Calculated properties

When P1 S2 in C2/m is calculated with rev-vdW-DF2, the cell volume (Z = 4) is 228.8 Å³.

We ran DFT (r2SCAN) on As2 Ga5 Sb3 in R-3m and found that its cell volume (hexagonal axes) is 652.5 Å³ and its number of formula units Z is 3.